## MgBr2 (P-3m1, no. 164)
r2SCAN+D4 results
volume of the conventional unit cell: 80.79 Å³
number of formula units Z: 1

## La6Mg22Al (Fm-3m)
r2SCAN meta-GGA results
volume of the unit cell (116 atoms): 3153 Å³

## Al2O3 (Cmc2_1, no. 36)
DFT (PBEsol) results
volume of the unit cell: 265.7 Å³
number of formula units Z: 4

## RbMnClF3 (P-62m, no. 189)
r2SCAN+U results
conventional cell volume: 367.2 Å³
number of atoms in the cell: 18

## LiHS (Ama2, no. 40)
vdW-DF3-opt2 results
volume of the conventional unit cell (12 atoms): 184.0 Å³

## InGa2AlP4 (P-4m2, no. 115)
GFN1-xTB (tight binding) results
volume of the conventional unit cell: 183.4 Å³
number of atoms in the cell: 8

## TaNbWCu3 (Pm, no. 6)
r2SCAN meta-GGA results
cell volume V (6 atoms): 86.40 Å³

## BeCuAgGeSe4 (I-4, no. 82)
DFT (PBEsol) results
cell volume V: 339.8 Å³
number of atoms in the cell: 16

## RbSrAu10 (P6/mmm)
r2SCAN meta-GGA results
unit cell volume: 259.2 Å³
number of atoms in the cell: 12

## CdMnTe2 (Cm, no. 8)
MACE-MPA-0+D3(BJ) (machine-learned potential) results
cell volume: 266.7 Å³
number of formula units Z: 2
volume per atom: 33.33 Å³

## Mg3PtO2(BO3)2 (C2/m)
r2SCAN meta-GGA results
unit-cell volume: 273.3 Å³
number of atoms in the cell: 28

## wurtzite CdS (P6_3mc, no. 186)
r2SCAN meta-GGA results
unit cell volume: 101.8 Å³
number of atoms in the cell: 4